First-principles data

We ran SOGGA11 on Rh_In in indium(III) antimonide (1 of 16 replaced) (remark: doubtful) and found that its net spin moment of the cell is 0.588 μB and its largest spin moment on one atom is 0.144 μB. We ran DFT-r2SCAN on Fe substituting for Bi in La2BiO2 (space group I4/mmm) (20% Fe) and found that its net spin moment of the cell is 2.268 μB and its largest spin moment on one atom is 3.317 μB. We ran TM on neutral V_Ga (site 4 of 5) in ordered Ga₃.₅Al₀.₅N₃P (space group Pm, No. 6) (periodic cell with 32 atoms) (remark: doubtful: the moment doesn't fit the electron count, so bands are partly filled on this k-mesh) and found that its net spin moment of the cell is 1.146 μB and its largest spin moment on one atom is 0.232 μB. When N_O in ReOCl₄ (space group I4, No. 79) (1 of 5 replaced) is calculated with optB88-vdW (remark: doubtful: the moment doesn't fit the electron count, so bands are partly filled on this k-mesh), the net spin moment of the cell is 3.795 μB and the largest spin moment on one atom is 0.652 μB.